Calculated properties

r²SCAN predicts that NiBN (R3m) has a ρ of 6.07 g/cc, an energy relative to the most stable decomposition products of 172 meV/atom, a crystal binding energy relative to isolated atoms of 5.96 eV per atom and a DOS at the Fermi level of 0.37 per eV per atom. GGA-PBE predicts that a (100)-oriented CaMgH4 surface (P2_1/m, No. 11) (t_film = 11.5 Å) has a film thickness (nucleus to nucleus) of 12.71 Å and a smallest interatomic separation of 1.788 Å. GGA-PBEsol gives β-LiAl (Fd-3m) a lowest zone-centre optic mode frequency (negative when imaginary) of 272.0 cm-1. r²SCAN predicts that Na3TbCd2Pb2 (Fmm2, No. 42) has a cell volume per atom of 26 Å³ per atom. r2SCAN, from the optical spectrum gives CsAu3 (P-62m, No. 189) a Drude plasma energy ħω_p of 6.05 eV. r²SCAN predicts that sodium bismuth titanate (P4mm, No. 99) has a ρ of 5.56 g/cc and an energy relative to the most stable decomposition products of 14 meV/atom. Experimentally, Na0.5Bi0.5TiO3 (alloy, rhombohedral perovskite, R3c) has a density of 6.01 g/cm³ (ceramic, X-ray density, powder XRD Rietveld). HSE gives GaAlN2 (P3m1, No. 156) a computed direct gap Eg^dir of 4.24 eV, a ρ of 4.76 g/cc and an energy relative to the most stable decomposition products of 8 meV/atom. PBEsol+D3 predicts that gamma-copper(I) iodide (F-43m, No. 216) (under biaxial strain of -2.25% in the (111) plane) has an average electron effective mass of 0.17 m₀. As measured, unstrained CuI (F-43m) has an electron mass of 0.3 m_e (from emission band temperature shift, exciton-electron collision emission).